compound; space group; functional; result
Zr2Ti4C3As3; C2/c; r2SCAN; "EF-referenced center of mass of the occupied As 4s partial DOS -11.17 eV; electron occupation of the 4p subshell per arsenic atom 3.7; EF-referenced center of mass of the occupied As 4p partial DOS -3.28 eV"
Sc4GaC2Bi; No. 187; r2SCAN; "EF-referenced center of mass of the occupied C 2p partial DOS -2.21 eV; electron occupation of the 6s subshell per bismuth atom 1.8; EF-referenced center of mass of the occupied Bi 6s partial DOS -11.42 eV; electron occupation of the 6p subshell per bismuth atom 3.6; EF-referenced center of mass of the occupied Bi 6p partial DOS -3.23 eV"
Y8C3As2; C2/m; r2SCAN; EF-referenced center of mass of the occupied As 4p partial DOS -2.87 eV
PuSeS; No. 14; r2SCAN; EF-referenced center of mass of the occupied S 3p partial DOS -3.58 eV
Ni3Ga2S2; No. 166; r2SCAN; EF-referenced center of mass of the occupied S 3p partial DOS -4.82 eV
K3Ce3InSe8; No. 166; r2SCAN+rVV10; "EF-referenced center of mass of the occupied In 5s partial DOS -5.71 eV; electron occupation of the 5p subshell per indium atom 1.6; electron occupation of the 4p subshell per selenium atom 4.7; EF-referenced center of mass of the occupied Se 4p partial DOS -2.13 eV"
Ba2GaAsP; Pmmn; r2SCAN+rVV10; "EF-referenced center of mass of the occupied As 4s partial DOS -10.26 eV; electron occupation of the 4p subshell per arsenic atom 4.5; EF-referenced center of mass of the occupied As 4p partial DOS -2.06 eV; electron occupation of the 3p subshell per phosphorus atom 4.2; EF-referenced center of mass of the occupied P 3p partial DOS -2.75 eV"
Y8SnAs3Te4; No. 166; r2SCAN+rVV10; "EF-referenced center of mass of the occupied As 4s partial DOS -11.35 eV; electron occupation of the 4p subshell per arsenic atom 4.0; EF-referenced center of mass of the occupied As 4p partial DOS -3.28 eV; electron occupation of the 5s subshell per tellurium atom 1.6; EF-referenced center of mass of the occupied Te 5s partial DOS -12.51 eV; electron occupation of the 5p subshell per tellurium atom 4.6"
LiUTiS4; No. 74; r2SCAN; EF-referenced center of mass of the occupied S 3p partial DOS -3.55 eV
La2Ru2CP2; No. 12; r2SCAN; "EF-referenced center of mass of the occupied C 2p partial DOS -4.36 eV; electron occupation of the 3p subshell per phosphorus atom 3.5; EF-referenced center of mass of the occupied P 3p partial DOS -4.27 eV"
LaMn2P2; I4/mmm; r2SCAN; EF-referenced center of mass of the occupied P 3p partial DOS -3.94 eV
Y8GeP3Se4; No. 166; r2SCAN; "EF-referenced center of mass of the occupied P 3p partial DOS -3.34 eV; electron occupation of the 4p subshell per selenium atom 4.7; EF-referenced center of mass of the occupied Se 4p partial DOS -4.68 eV"
La6As5S; C2/m; r2SCAN+rVV10; "EF-referenced center of mass of the occupied As 4p partial DOS -2.26 eV; electron occupation of the 3p subshell per sulfur atom 4.6; EF-referenced center of mass of the occupied S 3p partial DOS -4.09 eV"
Sc4CuC2Bi; P-6m2; r2SCAN; "EF-referenced center of mass of the occupied Bi 6s partial DOS -11.42 eV; electron occupation of the 6p subshell per bismuth atom 3.6; EF-referenced center of mass of the occupied Bi 6p partial DOS -3.20 eV"
Hf4SiC2P; P-6m2; r2SCAN; EF-referenced center of mass of the occupied P 3p partial DOS -3.38 eV
TlV2Cl6; No. 12; r2SCAN+U+rVV10; EF-referenced center of mass of the occupied Cl 3p partial DOS -3.75 eV
Th7Te12; P-6; r2SCAN+rVV10; EF-referenced center of mass of the occupied Te 5p partial DOS -3.72 eV
Hg2InBr; No. 63; r2SCAN+rVV10; EF-referenced center of mass of the occupied Br 4p partial DOS -3.83 eV
ordered Sn3AsTe1.5Se0.5; No. 12; r2SCAN+rVV10; "EF-referenced center of mass of the occupied As 4p partial DOS -3.12 eV; electron occupation of the 5s subshell per tellurium atom 1.8; EF-referenced center of mass of the occupied Te 5s partial DOS -11.44 eV; electron occupation of the 5p subshell per tellurium atom 4.3; EF-referenced center of mass of the occupied Te 5p partial DOS -3.00 eV; electron occupation of the 4p subshell per selenium atom 4.5"
Ag5PTe2Se4; No. 38; r2SCAN+rVV10; "EF-referenced center of mass of the occupied Te 5p partial DOS -3.10 eV; electron occupation of the 4p subshell per selenium atom 4.6; EF-referenced center of mass of the occupied Se 4p partial DOS -3.71 eV"
AgCrTaS4; No. 74; r2SCAN; EF-referenced center of mass of the occupied S 3p partial DOS -4.32 eV
Y8GeAs3Te4; No. 166; r2SCAN+rVV10; EF-referenced center of mass of the occupied Te 5p partial DOS -4.11 eV
Sn5Te6; No. 12; r2SCAN+rVV10; EF-referenced center of mass of the occupied Te 5p partial DOS -2.71 eV
BaLa5P6; No. 12; r2SCAN+rVV10; EF-referenced center of mass of the occupied P 3p partial DOS -1.05 eV